First-principles data

Within DFT-r2SCAN, Mn2FeCr5N8 (space group P4/mmm) is found to have a unit cell volume of 144.0 Å³ and a number of atoms in the cell of 16.
Rb2KRhF6 (space group Fm-3m) was studied in r2SCAN+D3(BJ), where its unit cell volume equals 695.4 Å³ and its number of atoms in the cell equals 40.
Within DFT-PBEsol, orthorhombic NbWMo4 (space group Cmm2) is found to have a cell volume of 188.5 Å³ and a number of formula units Z of 2.
tetragonal Cu4Si (space group I4/m) was studied in DFT-PBEsol, where its cell volume V (10 atoms) equals 114.7 Å³.
Within DFT-r2SCAN, monoclinic Ag9Au2Sb (space group C2/m) is found to have a unit cell volume (Z = 4) of 866.4 Å³.
Within optB88-vdW, antifluorite dimagnesium germanide (space group Fm-3m) is found to have a unit cell volume (Z = 4) of 264.9 Å³.
Within r2SCAN+D3(BJ), orthorhombic HfSn2GeO8 (space group Cmm2) is found to have a unit-cell volume (Z = 2) of 274.2 Å³.
orthorhombic Mg2InPN4 (space group Pmn21) was studied in r2SCANh, where its conventional cell volume (Z = 2) equals 189.1 Å³ and its volume per atom equals 11.82 Å³.